Simulation summary

r2SCAN shifted to the HSE06 gap predicts that fergusonite YNbO₄ [No. 15] has a refractive index at 589 nm for light polarized along b of 2.09, a refractive index at 589 nm nearly normal to the bc plane of 2.12 and a RI at 589 nm (8° from the c axis) of 2.20.

PBEsol gives Y₂Fe₂Ga [No. 10] a calculated band gap E_g of 0.00 eV.

r2SCAN+rVV10 predicts that CaBi₄ [No. 15] has an absorption cross section per unit volume of a small sphere in water from 400 to 700 nm of 12 μm²/μm³ and an absorption cross section per unit volume of a small sphere in water from 700 to 1350 nm of 3.4 μm²/μm³.

r2SCAN gives CaRh₃O₄ [No. 223] a real dielectric function ε_1(633 nm) of 0.47 and an optical dielectric constant (imaginary part, 633 nm) of 5.7.

HSE06 predicts that orthorhombic perovskite TbScO₃ has an E_f of -3.70 eV/atom.

r2SCAN predicts that a (112̄2)-oriented hexagonal TaSi₂ surface has a work function of 4.56 eV. In experiments on TaSi2 (P6222), the work function is 4.71 eV (298 K).

LDA gives NiAs-type TiSe [P63/mmc] (+1% biaxial strain in the (11-20) plane) a lowest Γ-point phonon frequency excluding acoustic modes (imaginary reported as negative) of 175.0 1/cm.

PBEsol gives a (010)-oriented RuInO₄ surface [No. 13] (thickness t = 11.4 Å) (remark: not the ground state) a spin polarization around the Fermi energy of 19.22 %.

r2SCAN gives CaPm₃₁N₃₁S [No. 2] a density ρ of 7.74 g/cm³ and an E_compound − E_competing phases of 27 meV/atom.

r2SCAN predicts that FeNiPt₂ [No. 123] has an E_f of -0.30 eV/atom.

r2SCAN+rVV10 predicts that RbCe2Se6 [Immm] has an E_f of -1.58 eV/atom.

rev-vdW-DF2 gives HP1-SiS₂ [No. 14] (uniaxial strain ε = -3.6% along [001]) a hole effective mass (harmonic mean over directions) of 1.233 m_e, a strain energy per atom of 4.746 meV/atom and a σ (uniaxial, tension positive) of -1.790 GPa.

r2SCAN predicts that Cu₄IrO₄ [No. 139] has a density ρ of 7.26 g/cm³, an E_compound − E_competing phases of 276 meV/atom, a cohesive energy of the solid of 4.19 eV/atom and a density of states at the Fermi level of 0.39 per eV per atom.

r2SCAN predicts that a (001)-oriented Y₂PtSn surface [No. 11] (Y-terminated, with Sn beneath) has an azimuthally averaged tensile surface stress of 1.1 N/m.

r2SCAN gives the (100) surface of CaRuO3 [Pnma] a γ_surf of 1.43 J/m^2.

r2SCAN predicts that Hf₄Co₂In₄Sn [No. 10] has a mean-field ordering temperature of 434 K.

r2SCAN gives a Vac_O× center in Bi₃PdGe₂O₁₁ [No. 48] (O-rich conditions) a defect formation enthalpy ΔH_f of 0.12 eV.

r2SCAN predicts that MgPt₂Si [No. 63] has a total DOS at the Fermi energy calculated with SOC of 0.23 per eV per atom and an atomization energy per atom with SOC of 4.96 eV/atom.

DD-RSH-CAM predicts that a N_Se center in wurtzite-stannite Cu₂ZnSiSe₄ (position 2a, x/a = 0, y/b = 0.68, z/c = 0.35) (remark: further charges may be stable) has an emission FWHM at room temperature for electron capture in charge state 0 of 0.30 eV.

MACE-MPA-0 (machine-learned potential) gives Cu₄Zn₂Al [No. 139] a lowest Γ-point phonon frequency excluding acoustic modes (imaginary reported as negative) of 49.56 1/cm.

HSE06 with spin–orbit coupling predicts that electron carriers in tetragonal TlSe has a maximum S²σ/τ at room temperature for abs(S) ≥ 100 μV/K of 7.9 ×10¹⁰ W/(m K² s) and a maximum S²σ/τ at 600 K for abs(S) ≥ 100 μV/K of 25 ×10¹⁰ W/(m K² s).

PBEsol predicts that In₄AlP₄Sb [No. 44] (uniaxial ε_[010] = +1.5%, ε_⊥ = 0) has a lowest Γ-point phonon frequency excluding acoustic modes (imaginary reported as negative) of 35.80 1/cm.

HSE06 predicts that LiYPtSn [F-43m] has a calculated band gap E_g of 0.96 eV.

r2SCAN gives ordered Ag₇In₀.₅Ga₀.₅ [No. 38] an unscreened plasma frequency of 7.18 eV, an rms band velocity at the Fermi level of 11.1 ×10⁵ m/s, a λ × ρ_0 of 11.4 ×10⁻¹⁶ Ω m², a minimum plasma frequency of 6.63 eV, a Drude plasma energy (maximum over directions) of 7.65 eV and a best-axis ρλ of 9.73 ×10⁻¹⁶ Ω m².